Calculated properties

Y4C2SbP in P-6m2 (on the lattice of Sc4C2SbP) was studied in r2SCAN, where its average DOS within approximately ±0.2 eV of the Fermi level equals 0.298 states/eV per atom.
Within LDA, Sn2Mg in C2/c, No. 15 (on the lattice of MgIn2) is found to have an average DOS within approximately ±0.2 eV of the Fermi level of 0.439 states/eV per atom.
Within r2SCAN+rVV10, CoRu3WSi5 (110) in P4mm, No. 99 (8.2 Å film) is found to have an average DOS within approximately ±0.2 eV of the Fermi level of 0.480 states/eV per atom.
Within r2SCAN, Ta4W in R-3m (on the lattice of V4W) is found to have an average DOS within approximately ±0.2 eV of the Fermi level of 0.758 states/eV per atom.